Simulation summary

Task: estimate the r2SCAN+rVV10 result for LiCl·H2O (Pmm2).
Answer: cell volume (5 atoms) 57.35 Å³

Task: estimate the DFT-HSE06 result for TaAl2 (Cmmm).
Answer: cell volume (Z = 4) 191.5 Å³

Q: What does MS1 give for GaB3As3P (P3m1, #156)?
A: The cell volume is 121.2 Å³ and the number of atoms in the cell is 8.

Q: What does DFT-r2SCAN give for MgIn2SeS3 (P1, #1)?
A: The cell volume is 184.6 Å³ and the number of formula units Z is 1.

Task: estimate the MACE-MPA-0 (machine-learned potential) result for CaNiSi2 (calcium nickel silicide) (R-3m, #166).
Answer: cell volume (hexagonal axes, Z = 3) 207.8 Å³

Task: estimate the r2SCAN+D3(BJ) result for TiTe5 (titanium telluride) (Cmcm, #63).
Answer: cell volume 763.1 Å³ and number of formula units Z 4

Q: What does MS2 give for TiGe (titanium germanide) (F-43m, #216)?
A: The cell volume is 196.7 Å³ and the number of atoms in the cell is 8.

Q: What does MACE-MPA-0 (machine-learned potential) give for BaTaNbO6 (Cm)?
A: The cell volume is 292.9 Å³ and the number of atoms in the cell is 18.

Q: What does PET-OMAD-S (machine-learned potential) give for Si3C2Ge (P3m1, #156)?
A: The cell volume is 156.0 Å³, the number of formula units Z is 2 and the volume per atom is 13.00 Å³.

Q: What does PET-OMat-S (machine-learned potential) give for ScAg2Zn (Cmcm)?
A: The cell volume is 292.1 Å³ and the number of formula units Z is 4.

Task: estimate the DFT-HSE06 result for intermetallic Hf5In3 (Cmmm, #65).
Answer: cell volume 350.1 Å³ and number of atoms in the cell 16

Task: estimate the PBE+D3(BJ) result for CsAgO (cesium silver oxide) (I4/mmm, #139).
Answer: cell volume (Z = 8) 649.5 Å³